r2SCAN meta-GGA gives LaFe<sub>10</sub>Si<sub>2</sub> (Immm) a formation energy relative to the convex hull of 79 meV per atom, a crystal binding energy relative to isolated atoms of 4.74 eV/atom, a DOS at E<sub>F</sub> of 0.58 per eV per atom, a bare linear specific-heat coefficient γ<sub>b</sub> of 17.7 mJ/(mol K²) and a ρ<sub>calc</sub> of 7.17 g cm⁻³.
r2SCAN meta-GGA gives Sm<sub>2</sub>SiO<sub>4</sub>Te (Pbcm) a lattice vibrational entropy at 50 K of 19.2 J/(mol K), a lattice vibrational entropy at 100 K of 59.2 J/(mol K), a lattice vibrational entropy at 200 K of 131.2 J/(mol K), a lattice vibrational entropy at 298 K of 187.2 J/(mol K), a lattice vibrational entropy at 600 K of 306.4 J/(mol K) and a lattice vibrational entropy at 1000 K of 402.4 J/(mol K).